First-principles data

- CmOCl (P4/nmm): r2SCAN distance to the next valence band of its spin 0.00 eV
- HfIrRhSc (F-43m), neutral Rh vacancy, 32-atom cell: r2SCAN+SOC density of states within about 0.4 eV of the Fermi level 0.527 states/eV per atom
- Br2CuFeI2 (P1): PBEsol+U net magnetic moment 0.00 μB per atom
- V2MnRu (Fm-3m): r2SCAN+SOC orbital moments (spins along a, V) -0.021 μB, orbital moments (spins along a, Mn) 0.009 μB, orbital moments (spins along a, Ru) 0.027 μB
- CuFO2 (C2221): HLE17 density of states within about 0.2 eV of the Fermi level 0.165 states/eV per atom
- Nd2(C3H2O6)3·6H2O (R32): r2SCAN+rVV10 mean on site force constant (Nd) 266 N/m, mean on site force constant (H) 245 N/m, mean on site force constant (C) 823 N/m, mean on site force constant (O) 482 N/m
- Ag3Sn(001) on a thallium(III) fluoride (010) substrate: r2SCAN+rVV10 shortest distance across 1.99 Å, interface dipole -2.54 eV
- Ag4Mg2Sr (I4/mmm): r2SCAN+D3(BJ) (remark: doubtful: it includes the strain energy of another functional's geometry) formation energy -0.22 eV per atom
- aluminum fluoride (10-14)/Ca3SnO(110) heterojunction: r2SCAN+rVV10 with HSE06 band edges valence offset (film less substrate) -9.27 eV, conduction offset (film less substrate) 1.24 eV
- langasite-type Ba3Ga3NbO14Si2: DD-r2SCANH with spin-orbit coupling calculated band gap 6.75 eV
- Ag2Ba3N (C2/c): r2SCAN electrons per atom (filled shells, Ba 5p) 6.0, band centre from the Fermi level (filled shells, Ba 5p) -13.84 eV, electrons per atom (filled shells, Ag 4d) 9.9, band centre from the Fermi level (filled shells, Ag 4d) -4.81 eV, electrons per atom (filled shells, N 2p) 4.7, band centre from the Fermi level (filled shells, N 2p) -1.68 eV
- Cl9Cs3Tl2 (R-3c): r2SCAN+rVV10 shifted to the HSE06 gap onset of direct absorption at 1 per μm 3.54 eV, calculated onset above band gap 0.16 eV, onset of direct absorption at 10 per μm 3.72 eV, direct absorption at 589 nm 0.00 per μm, efficiency of an ideal solar cell 0.5 μm thick by direct absorption 1.1 %
- AuCu3Ge4Y2 (P-4m2): r2SCAN mean Bader charge (Y) 1.75 e, mean Bader charge (Cu) -0.29 e, mean Bader charge (Au) -0.93 e, mean Bader charge (Ge) -0.42 e
- Al2GaV (I4/mmm): r2SCAN absorption of a small sphere in water (400 to 700 nm) 7.5 μm²/μm³, absorption of a small sphere in water (700 to 1350 nm) 2.0 μm²/μm³
- AgInMn2Te4 (I-42m), at 300 K: r2SCAN+rVV10 lattice thermal conductivity (a) 2.5 W/(m K), lattice thermal conductivity (b) 2.5 W/(m K), lattice thermal conductivity (c) 2.4 W/(m K)
- Ge5Se4Te (I4/mmm): PBEsol (remark: doubtful: the gap is so narrow that the bands may be crossed or inverted) calculated smallest direct gap 0.072 eV
- I6Li2Pt (R-3): r2SCAN shifted to the HSE06 gap+SOC refractive index at long wavelengths 2.59, electronic permittivity 6.73, refractive index at 589 nm 3.21, birefringence at long wavelengths 0.027, birefringence at 589 nm 0.115, onset of direct absorption at 1 per μm 1.85 eV
- In2NiO6Sn (R3): HSE12 calculated band gap 3.41 eV
- Au alloyed with In (T = 550 K): r2SCAN free energy of segregation to grain boundaries -0.295 eV, segregation energy at the deepest site -0.267 eV, volume added per dissolved atom 3.155 Å³
- Hg2IrK2O6 (C2/m): r2SCAN net magnetic moment 0.00 μB per atom
- AlBr6La (P4122): r2SCAN+U ΔSCF, scaled to measurement estimated energy of Ce³⁺'s lowest 4f-5d absorption 3.49 eV
- AsCo2Sb (Pmma): r2SCAN states at the Fermi level 0.47 per eV per atom
- Cu3Mg2Si (R-3m): r2SCAN elastic constant (C11) 213 GPa, elastic constant (C12) 59.3 GPa, elastic constant (C13) 55.3 GPa, elastic constant (C33) 236 GPa, elastic constant (C44) 66.0 GPa, elastic constant (C14) 10.1 GPa
- Pd3V2 (I4/mmm): PBEsol formation energy -0.25 eV per atom
- wurtzite-stannite CdCu2Se4Si: r2SCAN lattice thermal conductivity along a at 300 K by the Boltzmann equation in r2SCAN 3.14 W/(m K), lattice thermal conductivity along b at 300 K by the Boltzmann equation in r2SCAN 2.25 W/(m K), lattice thermal conductivity along c at 300 K by the Boltzmann equation in r2SCAN 3.26 W/(m K), free path beyond which half of the heat is carried at 300 K by the Boltzmann equation in r2SCAN 135.6 nm, mean lattice thermal conductivity with one isotope of each element at 300 K by the Boltzmann equation in r2SCAN 2.91 W/(m K), share of the heat-carrying phonons' scattering that is by four-phonon collisions at 300 K by the Boltzmann equation in r2SCAN 14.0 %
- PdTa3 (Pm-3n): SevenNet-0 (machine-learned potential) shear modulus (Hill average) 31.04 GPa, Young's modulus (Hill average) 88.54 GPa, elastic constant C11 279.9 GPa, elastic constant C12 160.0 GPa, elastic constant C44 19.32 GPa, Poisson's ratio (Hill average) 0.426
- CsCl-type CsI (Pm-3m), at 300 K: r2SCAN+rVV10 median free path (heat carriers) 7.0 nm, median speed (heat carriers) 1.2 km/s, median lifetime (heat carriers) 5.4 ps
- AgCaSb (Pnma), Te-for-Sb substitution: r2SCAN with HSE06 band edges (remark: further charges may be stable) transition level above valence band (+1/0) 0.40 eV, transition level below conduction band (+1/0) 0.02 eV
- La2Pd2Ge (C2/c): r2SCAN volume 22.6 Å³ per atom
- Al2B2Fe (P4/mbm): HSE06 density of states within about 0.4 eV of the Fermi level 0.230 states/eV per atom, spin polarisation near the Fermi level -40.36 %, largest spin moment on one atom 1.597 μB
- C14H14CuN4O6 (P-1): r2SCAN+rVV10 field gradient Vzz (Cu) -18.1 ×10²¹ V/m², field gradient's asymmetry (Cu) 0.48, quadrupole coupling size (Cu) 96.5 MHz, highest NQR line (Cu) 50.0 MHz
- zinc blende GaP (F-43m): HSEsol formation energy -0.51 eV per atom [experiment: formation enthalpy -100.2 kJ/mol (zincblende, 298 K)]